DFT results

Formula; Space group; Functional; Result
BiLi2NbO6; R-3; PBE; "unit-cell volume (hexagonal axes) 347.4 Å³; number of formula units Z 3"
AlGaNi3Zn2; C2/m; PBEsol; cell volume V (Z = 2) 180.9 Å³
gamma titanium aluminide; -; r2SCAN; "cell volume V 32.11 Å³; number of atoms in the cell 2; volume per atom 16.06 Å³"
F5KNaSc; C2/c; r2SCAN; "conventional cell volume (Z = 4) 523.8 Å³; volume per atom 16.37 Å³"
Br3RbSc; P63/mmc; r2SCAN+rVV10; conventional cell volume (Z = 2) 305.1 Å³
Pb2Sn2S3Se; Cm; SevenNet-l3i5 (machine-learned potential); "volume of the conventional unit cell 429.5 Å³; number of formula units Z 2; volume per atom 26.84 Å³"
cadmium chloride; I-42d; WC; "cell volume V 350.5 Å³; number of formula units Z 4"
In4Al4NAs7; R3m; PET-MAD-S 1.6 (machine-learned potential); "volume of the unit cell (hexagonal axes, 48 atoms) 1143 Å³; volume per atom 23.82 Å³"
LiIrSc2; Fm-3m; SevenNet-0 (machine-learned potential); "unit cell volume 280.8 Å³; number of atoms in the cell 16"
NiPdSi2; P21; PBEsol; unit cell volume (Z = 2) 101.0 Å³
La7Ni3; P63mc; r2SCAN; conventional cell volume (20 atoms) 568.8 Å³
LaPtSb; P4/nmm; PBE; "unit cell volume 156.5 Å³; number of formula units Z 2"
C2H7N4NaO2; Pnma; r2SCAN+rVV10; "volume of the conventional unit cell 553.6 Å³; number of atoms in the cell 64; volume per atom 8.650 Å³"
Ga2NP; P-3m1; LDA; "volume of the unit cell 50.89 Å³; number of formula units Z 1"
CoNiSi4; R-3m; MACE-MPA-0 (machine-learned potential); cell volume (hexagonal axes, Z = 3) 236.5 Å³
Li2Np3PuS6; C2/m; r2SCAN; "unit cell volume 532.6 Å³; number of formula units Z 2"